Calculated properties

With PBE+D3(BJ), we obtain for Sb [P6_3/mmc, hexagonal] a unit cell volume (2 atoms) of 51.67 Å³.
Calculations on Ca3Ag2 [P-3m1, trigonal] with r2SCAN+SOC yield a conventional cell volume (Z = 1) of 148.7 Å³.
With DFT-r2SCAN, we obtain for ordered Zr0.5Ti0.5ZnSi2 [P4mm, tetragonal] a unit-cell volume (8 atoms) of 120.2 Å³.
With PET-OMat-S+D3(BJ) (machine-learned potential), we obtain for AlB5N6 [P-62m, hexagonal] a volume of the unit cell (Z = 1) of 113.0 Å³.